When Ag<sub>3</sub>FePd<sub>3</sub>O<sub>8</sub> in C2/m, #12 is calculated with r2SCAN+U, the maximum spin moment within an atomic sphere is 3.96 Bohr magnetons.

When Fe2B7 in Pbam is calculated with r²SCAN, the maximum spin moment within an atomic sphere is 1.25 Bohr magnetons, the average spin splitting in the highest 1 eV of occupied states is 0.012 eV, the average spin splitting in the lowest 1 eV of unoccupied states is 0.012 eV and the maximal spin polarization P of the charge current is 10 %.

We ran r²SCAN on CsCa<sub>2</sub>Cr<sub>2</sub>H<sub>11</sub> in I4/mmm, #139 and found that its maximum spin moment within an atomic sphere is 2.04 Bohr magnetons.

When CsLiPu<sub>2</sub>Se<sub>4</sub> in Cmcm, #63 is calculated with r2SCAN+rVV10, the maximum spin moment within an atomic sphere is 4.81 Bohr magnetons.

When AgRuCl<sub>6</sub> in R-3, #148 is calculated with r²SCAN, the maximum spin moment within an atomic sphere is 1.64 Bohr magnetons.

When MnPaNSe2 in P4/nmm is calculated with r²SCAN, the maximum spin moment within an atomic sphere is 4.35 Bohr magnetons.

When Cr<sub>2</sub>CoRh in Pmmm, #47 is calculated with r²SCAN, the maximum spin moment within an atomic sphere is 2.75 Bohr magnetons.

When Zr<sub>3</sub>Co<sub>2</sub>RuGa<sub>3</sub> in P-62m, #189 is calculated with r²SCAN, the maximum spin moment within an atomic sphere is 1.03 Bohr magnetons, the average spin splitting in the highest 1 eV of occupied states is 0.013 eV, the average spin splitting in the lowest 1 eV of unoccupied states is 0.007 eV, the maximal spin polarization P of the charge current is 0.0 % and the energy of the lowest competing magnetic order relative to the lowest altermagnetic order is 17 meV per magnetic atom.

We ran r2SCAN+U on orthorhombic NaPuC2O6 in Pmc21 and found that its maximum spin moment within an atomic sphere is 4.54 Bohr magnetons and its energy of the lowest competing magnetic order relative to the lowest altermagnetic order is -0.7 meV per magnetic atom.

We ran r²SCAN on CaV<sub>2</sub>Al<sub>4</sub> in I4/mmm, #139 and found that its maximum spin moment within an atomic sphere is 2.00 Bohr magnetons.

We ran r²SCAN on Ti<sub>2</sub>FeCoSb<sub>2</sub> in P-4m2, #115 and found that its maximum spin moment within an atomic sphere is 1.84 Bohr magnetons.

We ran r2SCAN+rVV10 on AgOF<sub>2</sub> in C2, #5 and found that its maximum spin moment within an atomic sphere is 0.56 Bohr magnetons and its energy of the lowest competing magnetic order relative to the lowest altermagnetic order is -245 meV per magnetic atom.

When AgMn(SeO4)2 in C2/m is calculated with r²SCAN, the maximum spin moment within an atomic sphere is 3.26 Bohr magnetons.

When Cs<sub>2</sub>K<sub>4</sub>Cu<sub>2</sub>O<sub>5</sub> in C2, #5 is calculated with r2SCAN+U, the maximum spin moment within an atomic sphere is 0.56 Bohr magnetons and the energy of the lowest competing magnetic order relative to the lowest altermagnetic order is -9.3 meV per magnetic atom.

We ran r2SCAN+U on SrAg2FeF8 in P2/m and found that its maximum spin moment within an atomic sphere is 4.08 Bohr magnetons.

When MnPtZn<sub>2</sub> in I4/mmm, #139 is calculated with r²SCAN, the maximum spin moment within an atomic sphere is 3.97 Bohr magnetons.

When Ba2Ag(BO3)2 in C2/m is calculated with r²SCAN, the maximum spin moment within an atomic sphere is 0.31 Bohr magnetons.

We ran r2SCAN+U on Na5NiO2(CO3) in Pmm2 and found that its maximum spin moment within an atomic sphere is 0.90 Bohr magnetons.

When Mn5Pd6Cu in Immm is calculated with r²SCAN, the maximum spin moment within an atomic sphere is 4.13 Bohr magnetons.

We ran r²SCAN on MnPd<sub>8</sub>Sn<sub>2</sub> in Immm, #71 and found that its maximum spin moment within an atomic sphere is 4.23 Bohr magnetons.

When Cu<sub>2</sub>PuO<sub>2</sub>(PO<sub>4</sub>)<sub>2</sub> in C2/m, #12 is calculated with r2SCAN+U, the maximum spin moment within an atomic sphere is 1.67 Bohr magnetons.

We ran r2SCAN+U on Ag<sub>2</sub>Ni<sub>3</sub>(HPO<sub>4</sub>)(PO<sub>4</sub>)<sub>2</sub> in Ima2, #46 and found that its maximum spin moment within an atomic sphere is 1.72 Bohr magnetons, its average spin splitting in the highest 1 eV of occupied states is 0.004 eV, its average spin splitting in the lowest 1 eV of unoccupied states is 0.011 eV and its energy of the lowest competing magnetic order relative to the lowest altermagnetic order is -0.4 meV per magnetic atom.

When CsLiUSe<sub>3</sub> in Cmcm, #63 is calculated with r2SCAN+rVV10, the maximum spin moment within an atomic sphere is 1.99 Bohr magnetons.

We ran r²SCAN on Mn2Pd2Au3 in C2/m and found that its maximum spin moment within an atomic sphere is 4.21 Bohr magnetons.